crystal	space group	functional	result
ThTe2Se	Cmcm	r2SCAN+rVV10	mass density 8.03 g/cm^3; energy relative to the most stable decomposition products 119 meV/atom; energy of cohesion 4.76 eV/atom; N(EF) 0.37 per eV per atom
CaB2C6	Cmmm	r2SCAN	mass density 2.15 g/cm^3; energy relative to the most stable decomposition products 16 meV/atom; energy of cohesion 6.91 eV/atom; N(EF) 0.005 per eV per atom
GaInBeSe4	I-4	r2SCAN	mass density 5.02 g/cm^3; energy relative to the most stable decomposition products 2 meV/atom; energy of cohesion 3.51 eV/atom
Ca2ZnN2	I4/mmm	r2SCAN+rVV10	mass density 3.65 g/cm^3; energy relative to the most stable decomposition products -113 meV/atom; energy of cohesion 4.05 eV/atom